- zirconium platinum phosphide ZrPt5P (space group P4/mmm, no. 123): r²SCAN free-carrier plasma frequency 3.25 eV, root mean square (RMS) electron velocity on the Fermi surface 4.32 ×10⁵ m/s, product of resistivity and mean free path 23.0 ×10⁻¹⁶ Ω m², minimum plasma frequency 2.91 eV, largest intraband plasma frequency 3.41 eV, best-axis ρλ 19.7 ×10⁻¹⁶ Ω m²
- AuGeS (space group Pca21): r²SCAN free-carrier plasma frequency 2.83 eV, root mean square (RMS) electron velocity on the Fermi surface 4.58 ×10⁵ m/s, product of resistivity and mean free path 30.7 ×10⁻¹⁶ Ω m², minimum plasma frequency 2.27 eV, largest intraband plasma frequency 3.52 eV, best-axis ρλ 21.3 ×10⁻¹⁶ Ω m²
- barium niobium oxide BaNb7O9 (space group P4/mmm, no. 123): r²SCAN free-carrier plasma frequency 2.91 eV, root mean square (RMS) electron velocity on the Fermi surface 4.48 ×10⁵ m/s, product of resistivity and mean free path 27.5 ×10⁻¹⁶ Ω m², minimum plasma frequency 1.52 eV, largest intraband plasma frequency 3.40 eV, best-axis ρλ 20.6 ×10⁻¹⁶ Ω m²
- Sb2AsSe (space group Cm, no. 8): r²SCAN+rVV10 free-carrier plasma frequency 5.21 eV, root mean square (RMS) electron velocity on the Fermi surface 9.41 ×10⁵ m/s, product of resistivity and mean free path 18.4 ×10⁻¹⁶ Ω m², minimum plasma frequency 4.47 eV, largest intraband plasma frequency 5.88 eV, best-axis ρλ 15.3 ×10⁻¹⁶ Ω m²
- TiPt2 intermetallic (space group Cmcm, no. 63): r²SCAN free-carrier plasma frequency 3.82 eV, root mean square (RMS) electron velocity on the Fermi surface 3.18 ×10⁵ m/s, product of resistivity and mean free path 12.6 ×10⁻¹⁶ Ω m², minimum plasma frequency 2.92 eV, largest intraband plasma frequency 4.27 eV, best-axis ρλ 10.5 ×10⁻¹⁶ Ω m²
- nickel germanide Ni5Ge (space group C2/m, no. 12): r²SCAN free-carrier plasma frequency 4.70 eV, root mean square (RMS) electron velocity on the Fermi surface 3.21 ×10⁵ m/s, product of resistivity and mean free path 9.16 ×10⁻¹⁶ Ω m², minimum plasma frequency 4.20 eV, largest intraband plasma frequency 5.17 eV, best-axis ρλ 8.59 ×10⁻¹⁶ Ω m²
- barium iridium antimonide BaIrSb2 (space group R-3m, no. 166): r²SCAN+rVV10 free-carrier plasma frequency 3.33 eV, root mean square (RMS) electron velocity on the Fermi surface 5.94 ×10⁵ m/s, product of resistivity and mean free path 26.9 ×10⁻¹⁶ Ω m², minimum plasma frequency 2.84 eV, largest intraband plasma frequency 3.55 eV, best-axis ρλ 23.6 ×10⁻¹⁶ Ω m²
- MgZr6Zn23 (space group Fm-3m): r²SCAN free-carrier plasma frequency 2.36 eV, root mean square (RMS) electron velocity on the Fermi surface 3.75 ×10⁵ m/s, product of resistivity and mean free path 37.0 ×10⁻¹⁶ Ω m²
- Sc2FePd (space group P4/mmm): r²SCAN free-carrier plasma frequency 5.30 eV, root mean square (RMS) electron velocity on the Fermi surface 4.54 ×10⁵ m/s, product of resistivity and mean free path 9.61 ×10⁻¹⁶ Ω m², minimum plasma frequency 4.72 eV, largest intraband plasma frequency 5.57 eV, best-axis ρλ 8.29 ×10⁻¹⁶ Ω m²
- Th2GeSe (space group R-3m, no. 166): r²SCAN+rVV10 free-carrier plasma frequency 4.54 eV, root mean square (RMS) electron velocity on the Fermi surface 5.72 ×10⁵ m/s, product of resistivity and mean free path 14.9 ×10⁻¹⁶ Ω m², minimum plasma frequency 4.25 eV, largest intraband plasma frequency 4.67 eV, best-axis ρλ 14.5 ×10⁻¹⁶ Ω m²
- TiNbVW (space group F-43m): r²SCAN free-carrier plasma frequency 5.49 eV, root mean square (RMS) electron velocity on the Fermi surface 4.61 ×10⁵ m/s, product of resistivity and mean free path 8.87 ×10⁻¹⁶ Ω m², charge-current spin polarization P_j 22 %
- Hf2Ni3Ag intermetallic (space group P4mm, no. 99): r²SCAN free-carrier plasma frequency 4.05 eV, root mean square (RMS) electron velocity on the Fermi surface 4.94 ×10⁵ m/s, product of resistivity and mean free path 15.4 ×10⁻¹⁶ Ω m², minimum plasma frequency 3.17 eV, largest intraband plasma frequency 4.42 eV, best-axis ρλ 13.0 ×10⁻¹⁶ Ω m²